Compound	Symmetry	Functional	Result
TbYAg$_{2}$Se$_{4}$	Cmm2, No. 35	r²SCAN shifted to the HSE06 gap	refractive index n (λ → ∞) 2.74; high-frequency dielectric constant 7.50; index of refraction n for 589 nm light 3.06; Δn(λ → ∞) 0.080; Δn at 589 nm 0.044; direct absorption onset at α = 1 μm⁻¹ 2.32 eV
Sr$_{2}$BN$_{2}$H	Pnma, No. 62	r²SCAN shifted to the HSE06 gap	refractive index n (λ → ∞) 1.93; high-frequency dielectric constant 3.72; index of refraction n for 589 nm light 1.99; Δn(λ → ∞) 0.157; Δn at 589 nm 0.181; Abbe coefficient 22
Ca$_{2}$LuRuO$_{6}$	C2/m, No. 12	r²SCAN shifted to the HSE06 gap	refractive index n (λ → ∞) 2.27; high-frequency dielectric constant 5.15; index of refraction n for 589 nm light 2.43; Δn(λ → ∞) 0.032; Δn at 589 nm 0.058; direct absorption onset at α = 1 μm⁻¹ 2.81 eV
Ge$_{2}$Ta$_{2}$O$_{8}$(SO$_{4}$)	Cc, No. 9	r²SCAN shifted to the HSE06 gap	refractive index n (λ → ∞) 1.72; high-frequency dielectric constant 2.96; index of refraction n for 589 nm light 1.75; Δn(λ → ∞) 0.031; Δn at 589 nm 0.034; Abbe coefficient 40
C6H8IN3O2	P-1	r²SCAN+rVV10 shifted to the HSE06 gap	refractive index n (λ → ∞) 1.83; high-frequency dielectric constant 3.36; index of refraction n for 589 nm light 1.91; Δn(λ → ∞) 0.407; Δn at 589 nm 0.513; Abbe coefficient 13
Sr$_{6}$AsP$_{2}$Cl$_{3}$	C2/m, No. 12	r²SCAN+rVV10 shifted to the HSE06 gap	refractive index n (λ → ∞) 2.26; high-frequency dielectric constant 5.11; index of refraction n for 589 nm light 2.56; Δn(λ → ∞) 0.018; Δn at 589 nm 0.126; direct absorption onset at α = 1 μm⁻¹ 2.28 eV
BaMnPuO6	P-31c	r²SCAN shifted to the HSE06 gap	refractive index n (λ → ∞) 2.15; high-frequency dielectric constant 4.63; index of refraction n for 589 nm light 2.26; Δn(λ → ∞) 0.249; Δn at 589 nm 0.314; direct absorption onset at α = 1 μm⁻¹ 2.64 eV
V$_{3}$OF$_{11}$	P2$_{1}$, No. 4	r²SCAN+U+rVV10 shifted to the HSE06 gap	refractive index n (λ → ∞) 1.74; high-frequency dielectric constant 3.03; index of refraction n for 589 nm light 1.77; Δn(λ → ∞) 0.148; Δn at 589 nm 0.158; Abbe coefficient 31
matlockite-type calcium fluorobromide	-	r²SCAN+rVV10 shifted to the HSE06 gap	refractive index n (λ → ∞) 1.76; high-frequency dielectric constant 3.11; index of refraction n for 589 nm light 1.79; Δn(λ → ∞) 0.060; Δn at 589 nm 0.064; Abbe coefficient 44
Li$_{2}$MgRuO$_{4}$	P2/m, No. 10	r²SCAN shifted to the HSE06 gap	refractive index n (λ → ∞) 2.13; high-frequency dielectric constant 4.55; index of refraction n for 589 nm light 2.23; Δn(λ → ∞) 0.249; Δn at 589 nm 0.293; direct absorption onset at α = 1 μm⁻¹ 2.87 eV
GeIrS	P2$_{1}$/c, No. 14	r²SCAN shifted to the HSE06 gap	refractive index n (λ → ∞) 3.68; high-frequency dielectric constant 13.5; index of refraction n for 589 nm light 4.43; Δn(λ → ∞) 0.215; Δn at 589 nm 0.440; direct absorption onset at α = 1 μm⁻¹ 1.80 eV
RbCoH4	C2/m	r²SCAN shifted to the HSE06 gap	refractive index n (λ → ∞) 2.11; high-frequency dielectric constant 4.45; index of refraction n for 589 nm light 2.56; Δn(λ → ∞) 0.900; Δn at 589 nm 1.811; direct absorption onset at α = 1 μm⁻¹ 2.46 eV
C$_{13}$H$_{22}$O$_{4}$	P$\bar{1}$, No. 2	r²SCAN+rVV10 shifted to the HSE06 gap	refractive index n (λ → ∞) 1.57; high-frequency dielectric constant 2.46; index of refraction n for 589 nm light 1.58; Δn(λ → ∞) 0.022; Δn at 589 nm 0.023; Abbe coefficient 75
KPbYBr$_{6}$	P$\bar{3}$1c, No. 163	r²SCAN+rVV10 shifted to the HSE06 gap	refractive index n (λ → ∞) 1.88; high-frequency dielectric constant 3.52; index of refraction n for 589 nm light 1.93; Δn(λ → ∞) 0.049; Δn at 589 nm 0.058; Abbe coefficient 22
LiSr3TcO6	R-3c	r²SCAN shifted to the HSE06 gap	refractive index n (λ → ∞) 2.26; high-frequency dielectric constant 5.09; Δn(λ → ∞) 0.405; Δn at 589 nm 1.996; direct absorption onset at α = 1 μm⁻¹ 1.68 eV; theoretical optical absorption onset relative to E$_{g}$ 0.06 eV
CuPdP$_{2}$O$_{7}$	C2/c, No. 15	r²SCAN shifted to the HSE06 gap	refractive index n (λ → ∞) 1.82; high-frequency dielectric constant 3.31; index of refraction n for 589 nm light 1.87; Δn(λ → ∞) 0.091; Δn at 589 nm 0.107; Abbe coefficient 21